r2SCAN run on Rh2Zr3Y2 (No. 12) finished: colour CIELAB (L*) = 79, colour CIELAB (a*) = 1, colour CIELAB (b*) = 6, colour CIELAB (C*) = 6
r2SCAN run on Pd5S2 (No. 15) finished: colour CIELAB (L*) = 72, colour CIELAB (a*) = 4, colour CIELAB (b*) = 3, colour CIELAB (C*) = 5
r2SCAN run on Na2Hf2ZrS6 (C2/m) finished: colour CIELAB (L*) = 46, colour CIELAB (a*) = 1, colour CIELAB (b*) = -23, colour CIELAB (C*) = 23
r2SCAN run on Ta5Si3B (No. 193) finished: colour CIELAB (L*) = 78, colour CIELAB (a*) = 0.00, colour CIELAB (b*) = 5, colour CIELAB (C*) = 5
r2SCAN run on WScC2 (No. 194) finished: colour CIELAB (L*) = 66, colour CIELAB (a*) = 10, colour CIELAB (b*) = -11, colour CIELAB (C*) = 15
r2SCAN run on CeRu2B2 (Fddd) finished: colour CIELAB (L*) = 77, colour CIELAB (a*) = 1, colour CIELAB (b*) = 0.00, colour CIELAB (C*) = 1
r2SCAN run on Zn4Ir (No. 15) finished: colour CIELAB (L*) = 77, colour CIELAB (a*) = -1, colour CIELAB (b*) = 4, colour CIELAB (C*) = 4
r2SCAN run on Ga4Ir3Ni (No. 139) finished: colour CIELAB (L*) = 78, colour CIELAB (a*) = 1, colour CIELAB (b*) = 10, colour CIELAB (C*) = 10
r2SCAN run on Ga3RuScY2Ge2 (No. 38) finished: colour CIELAB (L*) = 75, colour CIELAB (a*) = 2, colour CIELAB (b*) = -6, colour CIELAB (C*) = 6
r2SCAN run on V3Cr (R-3m) finished: colour CIELAB (L*) = 80, colour CIELAB (a*) = 0.00, colour CIELAB (b*) = -1, colour CIELAB (C*) = 1
r2SCAN run on GaZn2BaGe (No. 107) finished: colour CIELAB (L*) = 76, colour CIELAB (a*) = 0.00, colour CIELAB (b*) = -4, colour CIELAB (C*) = 4
r2SCAN run on In2RuNiLa6 (No. 148) finished: colour CIELAB (L*) = 81, colour CIELAB (a*) = -3, colour CIELAB (b*) = 10, colour CIELAB (C*) = 10
r2SCAN+rVV10 run on Y3LaSe4 (No. 221) finished: colour CIELAB (L*) = 74, colour CIELAB (a*) = 8, colour CIELAB (b*) = 38, colour CIELAB (C*) = 39
r2SCAN run on InVCo2 (No. 123) finished: colour CIELAB (L*) = 79, colour CIELAB (a*) = 0.00, colour CIELAB (b*) = -5, colour CIELAB (C*) = 5
r2SCAN run on Ag4SF2 (No. 10) finished: colour CIELAB (L*) = 53, colour CIELAB (a*) = 1, colour CIELAB (b*) = -4, colour CIELAB (C*) = 4
r2SCAN run on Rh5YAs2 (No. 71) finished: colour CIELAB (L*) = 80, colour CIELAB (a*) = -1, colour CIELAB (b*) = 1, colour CIELAB (C*) = 1
r2SCAN run on In4PtIrSc2 (No. 38) finished: colour CIELAB (L*) = 79, colour CIELAB (a*) = 1, colour CIELAB (b*) = 2, colour CIELAB (C*) = 2
r2SCAN run on Pd2YbAs2 (No. 139) finished: colour CIELAB (L*) = 75, colour CIELAB (a*) = 1, colour CIELAB (b*) = 5, colour CIELAB (C*) = 5
r2SCAN run on Tc2ScU (No. 123) finished: colour CIELAB (L*) = 84, colour CIELAB (a*) = -3, colour CIELAB (b*) = 5, colour CIELAB (C*) = 6
r2SCAN run on SrInSi (P63/mmc) finished: colour CIELAB (L*) = 72, colour CIELAB (a*) = 0.00, colour CIELAB (b*) = 0.00, colour CIELAB (C*) = 0.00
r2SCAN+rVV10 run on In4Sb3As (No. 215) finished: colour CIELAB (L*) = 69, colour CIELAB (a*) = 1, colour CIELAB (b*) = 1, colour CIELAB (C*) = 1
r2SCAN run on Mg3Ca5 (No. 65) finished: colour CIELAB (L*) = 85, colour CIELAB (a*) = 3, colour CIELAB (b*) = 9, colour CIELAB (C*) = 10
r2SCAN run on GaZn2PdMg (No. 63) finished: colour CIELAB (L*) = 85, colour CIELAB (a*) = -3, colour CIELAB (b*) = 1, colour CIELAB (C*) = 3
r2SCAN run on Sr3IrC4 (C2/m) finished: colour CIELAB (L*) = 64, colour CIELAB (a*) = -1, colour CIELAB (b*) = -1, colour CIELAB (C*) = 1